[GFN1-xTB (tight binding)] zirconium diselenide (space group P6₃/mmc, #194) (remark: doubtful: it relaxed to a cell whose proportions differ from the given one's by over 8%): volume of the unit cell (6 atoms) = 143.4 Å³
[r²SCAN+U] WO3 (space group P213): conventional cell volume = 1085 Å³, number of atoms in the cell = 64
[PBE0] BeZnCuGaSe4 (space group I-4): conventional cell volume = 334.2 Å³, number of formula units Z = 2
[PBEsol] CaPbHf₂O₆ (space group P4mm, #99): conventional cell volume = 138.0 Å³, number of formula units Z = 1, volume per atom = 13.80 Å³
[PBEsol] Pb₄SnSe₅ (space group R3̄m, #166): unit cell volume (hexagonal axes) = 838.8 Å³, number of formula units Z = 3, volume per atom = 27.96 Å³
[HSEsol+SOC] InGa₂BP₄ (space group Cm, #8): conventional cell volume (Z = 2) = 299.6 Å³
[PBEsol] VWN₂ (space group Pmm2, #25): conventional cell volume = 37.00 Å³, number of formula units Z = 1
[MACE-MPA-0 (machine-learned potential)] CFTS (space group P4̄2m, #111): conventional cell volume (Z = 1) = 161.0 Å³, volume per atom = 20.13 Å³
[r²SCAN] KNaLaNbO₅ (space group P4/nmm, #129): volume of the unit cell (Z = 2) = 277.7 Å³
[LDA] Ni₃Pd₃Sn₂ (space group Pm, #6): volume of the conventional unit cell (8 atoms) = 109.9 Å³
[PBEsol] Ga₂AlP₂Sb (space group Imm2, #44): cell volume V (12 atoms) = 273.0 Å³, volume per atom = 22.75 Å³
[LDA] MnAsTe₃ (space group C2/m, #12): volume of the conventional unit cell (Z = 4) = 526.0 Å³
[SevenNet-l3i5 (machine-learned potential)] Co5Cu3 (space group P-6m2): unit cell volume (Z = 1) = 89.97 Å³, volume per atom = 11.25 Å³
[optB88-vdW] YTiIr₂Al (space group I4̄m2, #119): volume of the conventional unit cell = 185.8 Å³, number of formula units Z = 2
[PBEsol] Mg₂CuIn (space group P4/mmm, #123): unit-cell volume (Z = 2) = 149.8 Å³, volume per atom = 18.72 Å³
[PET-MAD-S 1.6 (machine-learned potential)] CsLaAl₂Ge₂ (space group Pmm2, #25): unit cell volume = 163.1 Å³, number of formula units Z = 1
[r²SCAN+rVV10] C₈H₁₈N₂O₄ (space group P1̄, #2): conventional cell volume (32 atoms) = 244.8 Å³, volume per atom = 7.650 Å³
[r²SCAN] Ba2Zr2O5 (space group P4/mmm): cell volume = 147.1 Å³, number of formula units Z = 1, volume per atom = 16.34 Å³
[PET-OMat-S (machine-learned potential)] YAgAl (space group C2/m, #12): volume of the conventional unit cell = 261.1 Å³, number of atoms in the cell = 12
[PBEsol] ScP (space group P63/mmc): volume of the conventional unit cell (Z = 4) = 147.5 Å³
[r²SCAN+rVV10] GeSbTe₃ (space group R3̄, #148): conventional cell volume (hexagonal axes) = 981.3 Å³, number of atoms in the cell = 30
[r²SCAN] KHfTi₂N₄ (space group R3m, #160): unit cell volume (hexagonal axes) = 286.1 Å³, number of formula units Z = 3
[SevenNet-0 (machine-learned potential)] Y₄Bi₂NbSbSe₁₄ (space group C2/m, #12): unit-cell volume = 1254 Å³, number of atoms in the cell = 44
[r²SCAN] LiYS2 (space group P4/mmm): conventional cell volume (Z = 1) = 80.99 Å³
[r²SCAN+rVV10] Ca₃SnTe₄ (space group P4/mmm, #123): unit cell volume = 256.3 Å³, number of atoms in the cell = 8
[PBE] B2 CoGa (space group Pm3̄m, #221): unit cell volume (Z = 1) = 24.15 Å³
[HSE06] V₃GaC₂ (space group P6₃/mmc, #194): volume of the conventional unit cell (Z = 2) = 127.2 Å³, volume per atom = 10.60 Å³
[r²SCAN] wurtz-stannite Li₂CdGeS₄: unit cell volume (16 atoms) = 341.3 Å³
[PBE+D3] S₄O₅F₈ (space group P1, #1): cell volume V = 283.6 Å³, number of formula units Z = 1
[r²SCAN] TbYSb₂ (space group P4/mmm, #123): unit cell volume = 119.9 Å³, number of atoms in the cell = 4
[r²SCAN+rVV10] NiC₄O₄ (space group Pa3̄, #205): unit cell volume = 1119 Å³, number of formula units Z = 8
[SCAN+rVV10] TiWSe₂Te₂ (space group P3m1, #156): unit cell volume = 143.0 Å³, number of formula units Z = 1, volume per atom = 23.84 Å³